With r²SCAN, we obtain for the (10-10) NiAs-type niobium monosulfide surface an adsorption energy of whole N2 in r2SCAN of -0.85 eV.